Computed values

Ba<sub>2</sub>Cu(PO<sub>4</sub>)<sub>2</sub> (space group C2/m) by DFT-HSE06 => theoretical band-gap energy 4.16 eV
MgPb<sub>2</sub>ZnTe<sub>4</sub> (space group R3m) by DFT-PBEsol (remark: without LO-TO splitting) => maximum zone-center phonon frequency (no LO-TO splitting) 255 cm^-1
NiCr<sub>2</sub>SnO<sub>6</sub> (space group R3) by PBEsol+DMFT => largest persistent d-electron local moment in the paramagnet 2.932 μ_B, largest instantaneous d-shell magnetic moment 3.066 μ_B
beta-SeO<sub>2</sub> (space group Pmc2<sub>1</sub>) by r2SCAN and r2SCAN+rVV10 (remark: signs depend on the cell's orientation) => r<sub>33</sub>^el 2.71 pm/V, r<sub>51</sub>^el 1.49 pm/V, r<sub>13</sub>^el 1.09 pm/V, r<sub>42</sub>^el 0.27 pm/V, r<sub>23</sub>^el 0.24 pm/V
KTlBr4 (space group Pnna) by r2SCAN+rVV10 => modulus of elasticity in shear 5.8 GPa, Young modulus 15.2 GPa, Poisson's ratio 0.32, crystal density 4.46 g/cc, bulk modulus B 14.0 GPa, universal anisotropy index (5G_V/G<sub>R</sub> + K<sub>V</sub>/K<sub>R</sub> − 6) 0.49
LuSbI<sub>6</sub> (space group C2), isolated sheet, 2-layer stack by rVV10 => cleaving energy 0.26 J/m^2
HfZr<sub>5</sub>N<sub>6</sub> (space group C2/m) by DFT-r2SCAN => worst-axis ρ<sub>0λ</sub> 8.56 ×10⁻¹⁶ Ω m²
KIr(HF<sub>2</sub>)F<sub>4</sub> (space group P1) by DFT-r2SCAN => highest H NQR frequency 0.049 MHz
Ag<sub>2</sub>SiSe<sub>3</sub> (space group Cmc2<sub>1</sub>) by SCAN => reciprocal of the direction-averaged inverse hole effective mass 0.871 mₑ
Ti<sub>5</sub>Sn<sub>3</sub> (space group P6<sub>3</sub>/mcm) by DFT-r2SCAN => density of states at the Fermi energy including spin-orbit interaction 0.68 per eV per atom
PbSn2Te3 (space group P-3m1) by DFT-r2SCAN => formation energy per atom -0.34 eV atom⁻¹
Ba<sub>2</sub>OSe (space group Pmmn) by r2SCAN+rVV10 => crystal density 5.26 g/cc, E<sub>coh</sub> per atom 5.09 eV atom⁻¹
AuGaAl (space group P4<sub>2</sub>/mmc) by DFT-r2SCAN => L* 72, redness (a*) 3, yellowness (b*) -16, colour coordinate C* (CIELAB) 16
NbVPt6 (space group P4/mmm, No. 123) by r2SCAN with spin–orbit coupling => spin contribution to the magnetization 0.20 T
PtAu<sub>2</sub>Zn<sub>8</sub> (space group C2/m) by DFT-r2SCAN => distance between nearest zinc atoms 2.50 Å, Pt–Zn nearest-neighbor distance 2.52 Å, Au–Zn nearest-neighbor distance 2.53 Å
Sr<sub>2</sub>Si (space group P6<sub>3</sub>/mmc) by DFT-r2SCAN => L* 75, redness (a*) -1, yellowness (b*) -3, colour coordinate C* (CIELAB) 3
Zr10CrSb4As (space group I422) by DFT-r2SCAN => logarithmic derivative of the magnetic moment with respect to volume 1.70, bulk modulus B 116 GPa
wurtzite AlN (space group P63mc), C on N's site next to Ca on Al's site by DFT-HSE06 => complex binding energy for Fermi level in the middle of the gap (positive = bound) -0.40 eV, complex binding energy for Fermi level at the conduction band minimum (positive = bound) -0.89 eV, complex binding energy for neutral defects (positive = bound) 1.06 eV
MgAu<sub>2</sub>Zn<sub>5</sub> (space group Immm) by DFT-r2SCAN => unscreened Drude ħω_p 7.49 eV, minimum unscreened plasma energy over polarizations 7.21 eV, lowest plasmon frequency 10.13 eV, −ε<sub>1</sub>/ε<sub>2</sub> at 633 nm 1.0, solar absorptance of an opaque sample 21 %, visible light transmission (VLT) through a 10 nm film 20 %
CaTiF<sub>6</sub> (space group Fm-3m) by RPA@r2SCAN => formation energy per atom -3.74 eV atom⁻¹
LiBO<sub>2</sub> (space group Cc) by DFT-r2SCAN => lowest optical phonon frequency at Γ (imaginary shown as negative) 70.21 cm^-1, average high-frequency dielectric constant 2.452, zero-frequency electronic refractive index (directional average) 1.566
La<sub>2</sub>AsTe (space group R-3m) by DFT-HSE06 => elastic stiffness c13 49.05 GPa, elastic stiffness c33 92.76 GPa, elastic stiffness c44 52.44 GPa, Hill-averaged Poisson ratio 0.264, aggregate compressional wave velocity V<sub>P</sub> 4.206 km s⁻¹, polycrystalline transverse sound velocity 2.383 km s⁻¹
Bi<sub>6</sub>FeNb<sub>3</sub>O<sub>18</sub> (space group P1) by r2SCAN+U => modulus of elasticity in shear 49.1 GPa, Young modulus 120 GPa, Poisson's ratio 0.22, crystal density 8.12 g/cc, bulk modulus B 71.7 GPa, universal anisotropy index (5G_V/G<sub>R</sub> + K<sub>V</sub>/K<sub>R</sub> − 6) 0.50
LaSc4Pd5 (space group P4/mmm) by DFT-r2SCAN => number of 5d electrons per lanthanum atom in filled states 2.2, normalized first moment of the occupied La 5d projected density of states about E<sub>F</sub> -1.97 eV, number of 4f electrons per lanthanum atom in filled states 0.2, normalized first moment of the occupied La 4f projected density of states about E<sub>F</sub> -1.80 eV, number of 3d electrons per scandium atom in filled states 1.7, normalized first moment of the occupied Sc 3d projected density of states about E<sub>F</sub> -2.46 eV